Simulation summary

crystal	method	remark	result
Ti$_3$B$_4$(001) covered by CrB(111)	r2SCAN+rVV10	-	W$_{sep}$ 4.08 J/m^2; smallest cross-interface atomic separation 2.08 angstrom; Φ(CrB) − Φ(Ti$_3$B$_4$) 1.32 eV
P63/mmc Zr(10-10) on I41/amd YVO4(110)	r2SCAN+rVV10	this method failed a lab check: work of separation	W$_{sep}$ 3.22 J/m^2
Rb$_2$S(110) covered by ScGe$_2$(010)	r2SCAN+rVV10	this method failed a lab check: work of separation	W$_{sep}$ 0.87 J/m^2
Bi$_3$Se$_4$(0001) covered by PtTe(0001)	r2SCAN+rVV10	-	W$_{sep}$ 0.31 J/m^2; smallest cross-interface atomic separation 3.44 angstrom; Φ(PtTe) − Φ(Bi$_3$Se$_4$) -0.03 eV
Cr(110)–TiB(101) (FeB type) interface	r2SCAN+rVV10	-	W$_{sep}$ 3.93 J/m^2; work of adhesion (capped at twice the metal surface energy) 3.93 J/m^2; angle of contact 75 °; interfacial separation 1.79 angstrom
Im-3 IrAs3(100) on P4/nmm LaCuOSe(100)	r2SCAN+rVV10	-	W$_{sep}$ 0.80 J/m^2; smallest cross-interface atomic separation 1.90 angstrom; dipole-induced potential shift at the interface 1.37 eV
TiO$_2$(101) (P4$_2$/mnm) covered by MgF$_2$(101), fit 3	r2SCAN+rVV10	-	W$_{sep}$ 2.20 J/m^2; smallest cross-interface atomic separation 2.04 angstrom; dipole-induced potential shift at the interface 0.129 eV
R-3m SrNiF6(10-10) on P42/mnm SnO2(110)	r2SCAN+rVV10	-	W$_{sep}$ 0.67 J/m^2; smallest cross-interface atomic separation 2.12 angstrom; dipole-induced potential shift at the interface -0.42 eV
hexagonal BN(0001) covered by Ru(10$\bar{1}$0)	r2SCAN+rVV10	this method failed a lab check: work of separation	W$_{sep}$ 0.587 J/m^2
CsN$_3$(110) covered by In$_4$Se$_3$(010)	r2SCAN+rVV10	-	W$_{sep}$ 0.09 J/m^2; smallest cross-interface atomic separation 3.66 angstrom; dipole-induced potential shift at the interface 0.62 eV
InN(10$\bar{1}$0) covered by CaZn$_2$P$_2$(0001)	r2SCAN+rVV10	-	W$_{sep}$ 1.41 J/m^2; smallest cross-interface atomic separation 2.01 angstrom; dipole-induced potential shift at the interface -0.162 eV
InNbO$_4$(110) covered by ZnTe(110)	r2SCAN+rVV10	-	W$_{sep}$ 0.524 J/m^2; smallest cross-interface atomic separation 1.91 angstrom; dipole-induced potential shift at the interface 0.0376 eV
CaTe(100) covered by NaYS$_2$(10$\bar{1}$4)	r2SCAN+rVV10	-	W$_{sep}$ 0.37 J/m^2; smallest cross-interface atomic separation 2.89 angstrom; dipole-induced potential shift at the interface -0.06 eV
AlP(110) covered by Sc$_2$O$_3$(110)	r2SCAN+rVV10	-	W$_{sep}$ 1.05 J/m^2; smallest cross-interface atomic separation 1.81 angstrom; dipole-induced potential shift at the interface -2.03 eV
SiC(110) (F$\bar{4}$3m) covered by SrCl$_2$(111)	r2SCAN+rVV10	-	W$_{sep}$ 0.91 J/m^2; smallest cross-interface atomic separation 2.25 angstrom; dipole-induced potential shift at the interface -0.85 eV
CsH(100) covered by RbCaF$_3$(100)	r2SCAN+rVV10	-	W$_{sep}$ 0.932 J/m^2; smallest cross-interface atomic separation 2.29 angstrom; dipole-induced potential shift at the interface 0.122 eV
BaSnO$_3$(100) covered by Ba$_2$ZnO$_3$(001)	r2SCAN+rVV10	-	W$_{sep}$ 2.44 J/m^2; smallest cross-interface atomic separation 2.01 angstrom; dipole-induced potential shift at the interface -1.21 eV
TiSe$_2$(0001) covered by TbHg(111)	r2SCAN+rVV10	-	W$_{sep}$ 1.89 J/m^2; smallest cross-interface atomic separation 2.75 angstrom; Φ(TbHg) − Φ(TiSe$_2$) -2.69 eV
YOF(0001) covered by RuAl(111)	r2SCAN+rVV10	this method failed a lab check: work of separation	W$_{sep}$ 0.653 J/m^2
TiC(100) covered by rock-salt NbN(100)	r2SCAN+rVV10	-	W$_{sep}$ 4.05 J/m^2; smallest cross-interface atomic separation 2.18 angstrom; Φ(NbN) − Φ(TiC) -1.27 eV
RuSi(100) covered by AuSn(10$\bar{1}$1)	r2SCAN+rVV10	this method failed a lab check: work of separation	W$_{sep}$ 2.41 J/m^2
Pt$_2$B(0001) covered by Au(111)	r2SCAN+rVV10	-	W$_{sep}$ 3.30 J/m^2; smallest cross-interface atomic separation 2.88 angstrom; Φ(Au) − Φ(Pt$_2$B) -0.204 eV
BAs(111)B covered by PbTi$_3$O$_7$(001)	r2SCAN+rVV10	-	W$_{sep}$ 1.50 J/m^2; smallest cross-interface atomic separation 1.36 angstrom; dipole-induced potential shift at the interface -2.03 eV
BaSnO$_3$(100) covered by SrZn$_2$P$_2$(10$\bar{1}$1)	r2SCAN+rVV10	-	W$_{sep}$ 1.73 J/m^2; smallest cross-interface atomic separation 2.20 angstrom; dipole-induced potential shift at the interface -0.0587 eV